DFT results

Sc4V2O9 (scandium vanadium oxide) (space group P-3c1, trigonal) was studied in HSE, where its calculated direct band gap equals 2.98 eV.

Within r²SCAN+U, Cs2BaNpO5 (cesium barium neptunium oxide) (space group Immm, orthorhombic) is found to have a calculated direct band gap of 2.77 eV and a calculated Eg^SOC of 2.15 eV.

AgCoS2 (silver cobalt sulfide) (space group R-3m, rhombohedral) was studied in HSE, where its calculated direct band gap equals 2.50 eV and its calculated Eg^SOC equals 1.23 eV.

Mg3MoN4 (magnesium molybdenum nitride) (space group Pmn21, orthorhombic) was studied in HSE, where its calculated direct band gap equals 4.33 eV.